{"compound": "Cr2O3F3", "space_group": "Fdd2", "method": "r2SCAN+rVV10", "unit cell volume (64 atoms) [Å³]": 760.3}
{"compound": "Nd3Ga3Ge2O10S3", "space_group": "P-62c", "method": "HSEsol", "unit cell volume [Å³]": 627.9, "number of atoms in the cell": 42, "volume per atom [Å³]": 14.95}
{"compound": "Bi2Sb2Te3Se3", "space_group": "R3m", "method": "r2SCAN+rVV10", "unit cell volume (hexagonal axes) [Å³]": 933.9, "number of formula units Z": 3}
{"compound": "Gd4BiSbS4", "space_group": "P4/mmm", "method": "MACE-MPA-0 (machine-learned potential)", "unit cell volume (10 atoms) [Å³]": 268.8}
{"compound": "ZnTe (zinc telluride)", "space_group": "R3m", "method": "optB88-vdW", "unit cell volume (hexagonal axes) [Å³]": 523.5, "number of atoms in the cell": 18, "volume per atom [Å³]": 29.08}
{"compound": "La-Ni-Zn compound La2Ni6Zn11", "space_group": "R-3m", "method": "DFT-r2SCAN", "unit cell volume (hexagonal axes, 57 atoms) [Å³]": 844.7}
{"compound": "Ta-W-Al compound TaW2Al", "space_group": "Fm-3m", "method": "BEEF-vdW", "unit cell volume [Å³]": 261.6, "number of atoms in the cell": 16, "volume per atom [Å³]": 16.35}
{"compound": "La2PtNiB2N2", "space_group": "P-4m2", "method": "MS0", "unit cell volume [Å³]": 108.2, "number of atoms in the cell": 8, "volume per atom [Å³]": 13.52}